Compound, Space group, Functional, Result
Cs2UO4 (cesium monouranate), #139, r2SCAN+rVV10, volume of the conventional unit cell (Z = 2) 283.4 Å³
O1-cobalt dioxide, #164, r2SCAN+U+rVV10, cell volume (Z = 1) 29.55 Å³
Au2Ni3Sn2, #166, vdW-DF3-opt2, cell volume V (hexagonal axes) 331.7 Å³; number of formula units Z 3
LiBa2Fe2N3, #15, DFT (PBEsol), unit cell volume (Z = 4) 516.3 Å³
FePdCu, #156, r2SCAN meta-GGA, conventional cell volume (Z = 1) 39.27 Å³
Pb5SnSe6, P2/m, r2SCAN meta-GGA, conventional cell volume (12 atoms) 349.6 Å³; volume per atom 29.13 Å³
Tl3BiCl6, #225, DFT (PBEsol), unit cell volume (Z = 4) 1398 Å³
V3Al3BiSb2, #5, PET-OMat-S (machine-learned potential), cell volume V (Z = 2) 314.8 Å³; volume per atom 17.49 Å³
cubic rhenium trioxide, #221, GAM, cell volume (Z = 1) 53.08 Å³; volume per atom 13.27 Å³
CuGa3As2Se2, #115, HSE06+D3, unit cell volume (Z = 1) 173.1 Å³; volume per atom 21.64 Å³
Tl3TaS4, #217, B3LYP, conventional cell volume (16 atoms) 515.4 Å³
NbMn4Al, #216, HSE06 hybrid DFT, volume of the conventional unit cell 413.3 Å³; number of atoms in the cell 24
CaPtO3, #63, r2SCAN meta-GGA, cell volume 228.4 Å³; number of formula units Z 4
TiIrF5, #83, r2SCAN+U, conventional cell volume (56 atoms) 1006 Å³; volume per atom 17.97 Å³
Ba4Sn3PbS8, #1, PET-OMat-S (machine-learned potential), cell volume V (16 atoms) 501.2 Å³
NaCaN4, #141, r2SCAN+rVV10, cell volume V (Z = 4) 299.0 Å³; volume per atom 12.46 Å³
Hf2Ti3N5, #139, r2SCAN meta-GGA, unit cell volume 209.0 Å³; number of atoms in the cell 20
HfZr2CN2, #107, DFT (PBE), unit cell volume (12 atoms) 147.5 Å³
Ti2TaMo3, #65, EAM (force field), unit cell volume 198.8 Å³; number of formula units Z 2; volume per atom 16.56 Å³
Y6Ge3TeSe2, #12, r2SCAN+rVV10, unit cell volume 616.8 Å³; number of formula units Z 2
SrPdGe3, #107, DFT (PBEsol), cell volume 202.2 Å³; number of atoms in the cell 10
Na2Zr(BO3)2, #148, r2SCAN meta-GGA, "unit cell volume (hexagonal axes, Z = 3) 370.3 Å³"
Al4PAs3, Pmm2, GFN1-xTB (tight binding), unit cell volume 172.3 Å³; number of formula units Z 1
Pd3Au2NiSn2, #25, DFT (PBEsol), unit cell volume (Z = 1) 128.0 Å³